Simulation summary

When Rb$_2$Sr(SeO$_4$)$_2$ in R$\bar{3}$m is calculated with HSE06, the calculated band gap E$_g$ is 6.07 eV.
We ran r²SCAN on A15-type V$_3$Ge (ε_[110] = -1.2%, uniaxial) and found that its calculated band gap E$_g$ is 0.00 eV. Measurements on unstrained V3Ge (A15, Pm-3n) find a band gap of 0 eV (a metal, no gap).
When Ni$_3$Sn(PO$_4$)$_4$ in Pm is calculated with HSE06, the calculated band gap E$_g$ is 0.69 eV.
When CF$_3$I in Cmce (under 1.5 GPa pressure) is calculated with rVV10, the calculated band gap E$_g$ is 2.90 eV.
We ran rev-vdW-DF2 on Nb$_2$Sn$_3$S$_{10}$ in C2/m and found that its calculated band gap E$_g$ is 0.40 eV.
We ran r²SCAN on KEuSiS4 in P21/m and found that its calculated band gap E$_g$ is 0.00 eV. Experiment gives KEuSiS4 (monoclinic) a band gap of 1.72 eV.
We ran HSE06 on CaLa$_2$HfO$_6$ in R3 and found that its calculated band gap E$_g$ is 6.11 eV.
When PbMgHg$_2$F$_8$ in P2/m is calculated with HSE06, the calculated band gap E$_g$ is 3.82 eV.
When Sr$_2$ScTaO$_6$ in P4/mmm (ε_[001] = +1.5%, uniaxial) is calculated with PBE0, the calculated band gap E$_g$ is 3.38 eV.
We ran r²SCAN on MnFeAl$_2$ in I4/mmm and found that its calculated band gap E$_g$ is 0.00 eV.
When LaRh$_3$P$_2$ in C2/m is calculated with r²SCAN, the calculated band gap E$_g$ is 0.00 eV.
When ordered MgSe$_{0.5}$Te$_{0.5}$ in R$\bar{3}$m (ε$_{biax}$ = -1.6% in the (0001) plane) is calculated with HSE06, the calculated band gap E$_g$ is 1.01 eV.